Calculated properties

With revPBE+D3, we obtain for NiTa2O6 (P42/mnm) (remark: D3 may have made this false; in its own antiferromagnetic order) a total spin moment per formula unit of 0.00 μB.

With r²SCAN+rVV10, we obtain for Sc4As3 (R-3m) a total spin moment per formula unit of 0.00 μB.

Calculations on marcasite RuP2 with r²SCAN+rVV10 yield a total spin moment per formula unit of 0.00 μB.

Calculations on Mn7Ni4Al5 (P4mm) with r2SCAN yield a total spin moment per formula unit of 1.1 μB.

Calculations on Ta3W4 (I4/mmm) with r2SCAN yield a total spin moment per formula unit of 0.00 μB.

Calculations on AlVO4 (Cmcm) with HSE06 yield a total spin moment per formula unit of 0.00 μB.

Calculations on C15 LuFe2 (Fd-3m) with PBEsol yield a total spin moment per formula unit of 2.77 μB.

With r2SCAN, we obtain for Hf3In2Ga (Pmm2) a total spin moment per formula unit of 0.00 μB.